Au5Zn4 (P63/mcm) by r2SCAN -> mean Bader effective charge QB of Au -0.49 e, mean Bader effective charge QB of Zn 0.61 e